Within DFT-PBE, TeSe₂ (No. 1) (remark: doubtful: the cell and its end members may not have kept one structure) is found to have a mixing enthalpy (reference states: Te and Se, both in space group P3121) of -9.669 meV atom⁻¹.
Within DFT-r2SCAN, SmPdSb₂ (No. 129) is found to have a formation enthalpy of -0.92 eV atom⁻¹.
Within EAM (force field), W₂Ta (No. 139) is found to have a lowest optical phonon frequency at Γ (imaginary shown as negative) of 145.0 cm-1.
Within HSE06+D3, TlBi₄O₄Cl₇ (No. 9) is found to have an average volume per atom of 20.4 Å³/atom.
Within Stillinger-Weber (force field), HgZnSeTe (No. 160) is found to have an average volume per atom of 27.7 Å³/atom.
Within GW (G₀W₀@r2SCAN), Sc4O4(OH)3F (Cm) is found to have a computed E_gap of 7.28 eV.
NaLi₂PtH₃ (No. 123) was studied in PBEsol, from the Fermi surface, where its average plasma frequency equals 3.40 eV.
Al4PAs3 (R3m) was studied in PBE+D3, where its average volume per atom equals 22.5 Å³/atom.
Within rSCAN, Na₄HCl₃ (No. 221) (remark: doubtful: it includes the strain energy of another functional's geometry) is found to have a formation enthalpy of -1.59 eV atom⁻¹.
Tl₂(IO₃)₃ (No. 2) was studied in r2SCAN+rVV10, where its maximum n⁷p²/(ρv) for Brillouin scattering equals 868.3 10⁻⁹ m² s/kg, its dn_avg/dP equals 34.02 10⁻³ per GPa, its stress-optical constant C_max equals 25.62 per TPa and its maximum M_2 (longitudinal acoustic mode) equals 88.5 10⁻¹⁵ s³/kg.
Within DFT-PBE, TaBeB (P-6m2) is found to have a calculated density of 11.14 g/cm³, a crystal binding energy relative to isolated atoms of 6.72 eV atom⁻¹ and a N(E_F) of 0.06 per eV per atom.
Within DFT-r2SCAN, Li₉B₃Sb₂ (No. 12) is found to have a net magnetization of 0.00 μ_B/atom.